Calculated properties

[r2SCAN] monoclinic zirconia, Cl-La pair (Cl_O–La_Zr) (remark: the host may rearrange around Cl_O(+3); the host may rearrange around La_Zr(+1)): E_bind (positive if bound) for Cl_O^+3 + La_Zr^+1 -> (Cl_O–La_Zr)^+4 = 0.65 eV
[r2SCAN] CoMnYSi2 (I-4m2): principal component of the electric field gradient at the yttrium site = -1.51 ×10²¹ V/m², quadrupole asymmetry parameter for yttrium = 0.00, principal component of the electric field gradient at the manganese site = 0.48 ×10²¹ V/m², quadrupole asymmetry parameter for manganese = 0.00, magnitude of CQ(Mn) = 3.83 MHz, maximum manganese nuclear quadrupole resonance (NQR) frequency = 1.15 MHz
[r2SCAN+SOC] GaMg2AgTe4 (I-42m): intrinsic S at T = 900 K (DOS scattering model) = -662 uV/K
[r2SCAN+U] NaCrS2O8 (P-3): mn* parallel to the (001) plane = 30 m₀
[r2SCAN] PdSiF6 (R-3), at 600 K: median mean free path of heat carriers = 21 nm, median vg (heat carriers) = 3.5 km/s, median lifetime of heat-carrying phonons = 5.8 ps
[r2SCAN] Ga2Ni3La2 (Cmcm): volume per atom = 18.6 Å³/atom
[r2SCAN] TaTi2B6 (P6/mmm) (remark: metallic, and in good metals electrons carry most of the heat): electronic thermal conductivity from the Wiedemann–Franz law at 300 K = 140 W m⁻¹ K⁻¹, B/G = 1.09, longitudinal elastic wave velocity (vl) = 9.29 km/s, vt = 5.97 km/s, mean sound speed = 6.56 km/s, ΘD = 949 K, minimum lattice contribution to the thermal conductivity = 2.8 W m⁻¹ K⁻¹
[HSE06+SOC] Ge4TeSe3 (Pmn2_1), hole-type charge carriers: Seebeck coefficient S at T = 300 K and doping concentration 1e+18 cm⁻³ = 465 uV/K, Seebeck coefficient S at T = 300 K and doping concentration 1e+19 cm⁻³ = 276 uV/K, Seebeck coefficient S at T = 300 K and doping concentration 1e+20 cm⁻³ = 130 uV/K, Seebeck coefficient S at T = 300 K and doping concentration 1e+21 cm⁻³ = 52 uV/K
[r2SCAN] Y2CSe (R-3m), at 600 K: median mean free path of heat carriers = 10 nm, median vg (heat carriers) = 2.9 km/s, median lifetime of heat-carrying phonons = 3.9 ps
[HSE06] ThCuTlSe3 (Cmcm), Cr-on-Cu substitution: trap level Et − Ev (0/+1) = 0.80 eV, trap depth Ec − Et (0/+1) = 1.46 eV
[r2SCAN+rVV10] a-Al0.5Si0.2Hf0.18La0.12O1.69 (remark: a learned potential made the glass): clamped-ion relative permittivity = 3.24, static dielectric constant (electronic + ionic) = 11.4
[r2SCAN] a-Si-N-O (40 at.% N and 20 at.% O, balance Si), Nb-on-Si substitution, arithmetic mean over sites (remark: the same calculation in HSE06 failed its lab check in oxides; a learned potential made the glass): trap level Et − Ev (0/+1) = 1.36 eV, trap level Et − Ev (-1/0) = 2.27 eV
[r2SCAN+rVV10] SrPdBi2 (P4/nmm): absorption cross section per unit volume of a small sphere in water from 400 to 700 nm = 32 μm²/μm³, absorption cross section per unit volume of a small sphere in water from 700 to 1350 nm = 5.4 μm²/μm³
[HSE06] Tl3ICl2 (Immm): calculated Eg^dir = 2.57 eV, bandgap calculated with spin–orbit coupling (SOC) = 2.30 eV, calculated min. direct gap (incl. SOC) = 2.31 eV
[r2SCAN shifted to the HSE06 gap] Li3CuZr2S6 (C2/m): static refractive index n(0) = 2.77, clamped-ion dielectric permittivity ε(∞) = 7.70, RI at 589 nm = 3.81, birefringence in the long-wavelength limit = 0.347, optical birefringence at 589 nm = 1.439, absorption threshold for vertical transitions at α = 1 μm⁻¹ = 1.80 eV
[r2SCAN+rVV10] Pb2NaRbI6 (R3): distance to the convex hull = 53 meV atom⁻¹, atomisation energy per atom = 2.73 eV atom⁻¹, ρ = 4.84 g/cc, E_form (SOC) = -0.980 eV atom⁻¹
[r2SCAN+rVV10] GaBa2Te4 (P2_1/c): B0 = 28 GPa
[HSE06] Sr6YAlB6O18 (R-3): volume per atom = 12.2 Å³/atom
[r2SCAN] Li3AlH6 (R-3): Fröhlich α (holes) = 2.77, polaronic binding energy of a hole = 360 meV, h⁺ polaron eff. mass = 3.1 m₀, average LO phonon energy = 125 meV
[r2SCAN] Rh5CoS8 (F-43m): single-crystal elastic constant C11 = 181 GPa, single-crystal elastic constant C12 = 74.5 GPa, single-crystal elastic constant C44 = 47.6 GPa
[r2SCAN] Ga2Sc2AlN5 (R3m), at 9 GPa: lowest q = 0 optical phonon frequency ν_opt (minus sign if imaginary) = 113.5 1/cm, mean electronic dielectric constant ε∞ = 7.762, isotropically averaged refractive index n(λ → ∞) = 2.786
[DD-r2SCANH with spin-orbit coupling] Pb2ZrTiO6 (Fm-3m): calculated band gap = 3.51 eV
[HSE06+SOC] Zn0.1875Mg0.8125S/Zn0.375Mg0.625S0.875Se0.125 on GaAs(001): conduction-band offset (Zn0.375Mg0.625S0.875Se0.125 minus Zn0.1875Mg0.8125S) = -0.120 eV, valence-band offset (Zn0.1875Mg0.8125S minus Zn0.375Mg0.625S0.875Se0.125) = -0.401 eV, calculated Eg(Zn0.1875Mg0.8125S) = 4.159 eV, calculated Eg(Zn0.375Mg0.625S0.875Se0.125) = 3.639 eV
[r2SCAN shifted to the HSE06 gap] Cd2CuAgF8 (P-1): absorption threshold for vertical transitions at α = 1 μm⁻¹ = 3.36 eV, calculated absorption edge offset above Eg = 0.33 eV, α_dir(589 nm) = 0.00 per μm, ideal solar cell efficiency for a 0.5 μm thick absorber with direct absorption only = 1.5 %